DFT results

Crystal  Symmetry  expt.  Functional  Result
cubic ZnS  -  band gap = 3.68 eV (zincblende, 300 K)  r2SCAN+D3(BJ)  theoretical smallest valence-to-conduction band gap at the same k-point 2.785 eV
tetragonal InTe  I4/mcm  -  r2SCAN with spin-orbit coupling  E_inv (r2SCAN, negative for inverted bands) 1.20 eV